Calculated properties

BaMgSiS4 in P21/m | r²SCAN+SOC | r2SCAN band gap with spin-orbit coupling 2.98 eV
La2PdN2 (lanthanum palladium nitride) in I4/mmm | r²SCAN+SOC | r2SCAN band gap with spin-orbit coupling 0.34 eV
Ra2PoSe2 in I4/mmm | r²SCAN+SOC | r2SCAN band gap with spin-orbit coupling 1.16 eV
Cu2HfTeSe2 in C2/m | r²SCAN+SOC | r2SCAN band gap with spin-orbit coupling 0.37 eV